First-principles data

Formula & Symmetry & Method & Result \\
\hline
Y$_{3}$ScTe$_{4}$ & #65 & r²SCAN+rVV10 & average QTAIM atomic volume of Y 17.1 Å^3; average QTAIM atomic volume of Sc 13.2 Å^3; average QTAIM atomic volume of Te 39.9 Å^3 \\
CH$_{6}$N$_{8}$O$_{5}$ & #11 & r²SCAN+rVV10 & average QTAIM atomic volume of C 4.4 Å^3; average QTAIM atomic volume of H 2.3 Å^3; average QTAIM atomic volume of O 15.9 Å^3; average QTAIM atomic volume of N 11.5 Å^3 \\
Ba$_{6}$MgZn$_{2}$ & #71 & DFT (r2SCAN) & average QTAIM atomic volume of Ba 42.5 Å^3; average QTAIM atomic volume of Mg 65.1 Å^3; average QTAIM atomic volume of Zn 43.9 Å^3 \\
Cs2CuI2Br4 & I4/mmm & r²SCAN+rVV10 & average QTAIM atomic volume of Cs 38.7 Å^3; average QTAIM atomic volume of Cu 12.4 Å^3; average QTAIM atomic volume of I 41.7 Å^3; average QTAIM atomic volume of Br 36.4 Å^3 \\